Calculated properties

a-La₀.₁₈₁₈Si₀.₁₈₁₈O₀.₆₃₆₄, Cᵢ, site average | hybrid DFT (HSE06) (remark: this method failed its lab check; a learned potential made the glass) | transition level above valence band (+1/-1) 3.48 eV | transition level below conduction band (+1/-1) 2.36 eV | transition level above valence band (0/-2) 3.68 eV | transition level below conduction band (0/-2) 2.15 eV | transition level above valence band (-1/-3) 4.25 eV | transition level below conduction band (-1/-3) 1.59 eV
chalcopyrite In₀.₅Al₀.₅As (#122), Alᵢ | r²SCAN+rVV10 with HSE06 band edges | transition level above valence band (+3/+2) 0.69 eV | transition level below conduction band (+3/+2) 0.95 eV | transition level above valence band (+1/0) 1.54 eV | transition level below conduction band (+1/0) 0.10 eV
SrLuCuS₃ (#63), Lu(Sr) | hybrid DFT (HSE06) | transition level above valence band (+1/0) 2.23 eV | transition level below conduction band (+1/0) 0.04 eV
LaSbS₂Br₂ (#14), F(S), reduced coordinates (0.16, 0.07, 0.81), position 4e | r²SCAN+rVV10 with HSE06 band edges | transition level above valence band (+1/0) 1.59 eV | transition level below conduction band (+1/0) 1.40 eV | transition level above valence band (0/-1) 2.61 eV | transition level below conduction band (0/-1) 0.38 eV